DFT results

DFT (PBEsol) gives GeO<sub>6</sub>Sr<sub>2</sub>Ti (Fm-3m) a calculated band-gap energy of 2.8 eV.

DFT (PBEsol) predicts that the neutral selenium vacancy (V<sub>Se</sub>) (5-fold site) in CaLa<sub>2</sub>Se<sub>4</sub> (P2/m) (28-atom supercell, elemental reference states) has a ΔE<sub>f</sub> of 4.4 eV.

HSE06 hybrid DFT predicts that a neutral native gallium interstitial (Ga<sub>i</sub>) in Al<sub>2</sub>AsGa<sub>2</sub>P<sub>3</sub> (Pm) (calculated in a cell of 32 atoms) has a calculated largest energy gap near the Fermi level of 1.066 eV and a calculated energy gap between occupied and unoccupied states of 0.000 eV.

r2SCAN meta-GGA predicts that Cl<sub>18</sub>HLi<sub>6</sub>Zr<sub>6</sub> (P1) has a volume per atom of 21 Å³ per atom.

PET-MAD-S 1.6 (machine-learned potential) gives BaSbAs2 (C2/m) a bulk elastic modulus of 33 GPa.

r2SCAN meta-GGA predicts that O<sub>10</sub>SiSnZr<sub>3</sub> (R3m) has a heat of formation of -2.9 eV/atom.

r2SCAN meta-GGA predicts that La2PdAl7 (P-4m2) has a DOS(E<sub>F</sub>) of 0.32 per eV per atom.

r2SCAN meta-GGA predicts that AlHfV (Imma) has a V-projected spin moment magnitude from a calculation with spin-orbit coupling of 1.72 μ_B.

r2SCAN meta-GGA predicts that Hf2SiAs3 (P-4m2) has a 450 nm reflectance of 49 %, a 550 nm reflectance of 48 %, a 633 nm reflectance of 48 % and a 650 nm reflectance of 48 %.

r²SCAN+rVV10 shifted to the HSE06 gap predicts that CsHoS<sub>2</sub> (P6<sub>3</sub>/mmc) has a n(E ⊥ c) at 589 nm of 2.29 and a n<sub>c</sub>(589 nm) of 2.23.

r2SCAN meta-GGA gives Al<sub>9</sub>Mg<sub>2</sub>Sr (R-3m) a Sr-site V<sub>zz</sub> of 1.86 ×10²¹ V/m², a Sr quadrupolar asymmetry parameter η<sub>Q</sub> of 0.00, a modulus of the strontium nuclear quadrupole coupling e²Qq/h of 13.7 MHz, a highest zero-field quadrupole resonance frequency of the Sr nuclei of 2.29 MHz, a Mg-site V<sub>zz</sub> of -0.05 ×10²¹ V/m² and a Mg quadrupolar asymmetry parameter η<sub>Q</sub> of 0.00.

HSE12 gives Ba<sub>3</sub>Hf<sub>4</sub>O<sub>12</sub>Sr (Amm2) a calculated band-gap energy of 5.9 eV.